With r²SCAN, we obtain for TaV4W5 [P4/mmm] a density of 14.53 g/cc, an average nearest-neighbor distance of 2.671 Å, a lattice parameter a of 3.101 Å, a c-axis length of 15.49 Å and a mean bond length between the V site and its 8 nearest neighbours of 2.666 Å. With HSE06 with spin–orbit coupling, we obtain for p-type conduction in GaCaLiN2 [P21/c] a maximum PF/τ at room temperature of 16 ×10¹⁰ W/(m K² s), a maximum PF/τ at 600 K of 44 ×10¹⁰ W/(m K² s) and a maximum PF/τ at 900 K of 68 ×10¹⁰ W/(m K² s). Calculations on SnPtTb [P-62m] with r²SCAN yield an absorption cross section per unit volume of a small sphere in water from 400 to 700 nm of 12 μm²/μm³ and an absorption cross section per unit volume of a small sphere in water from 700 to 1350 nm of 3.0 μm²/μm³. With r²SCAN shifted to the HSE06 gap, we obtain for Li4SrP2 [R-3m] a static refractive index n(0) of 2.59, an electronic part of the relative permittivity (ε_el) of 6.73, a real refractive index (589 nm) of 2.94, an optical birefringence (λ → ∞) of 0.146, a refractive-index anisotropy at 589 nm of 0.266 and a lowest photon energy with direct absorption coefficient α_dir ≥ 1 μm⁻¹ of 2.72 eV.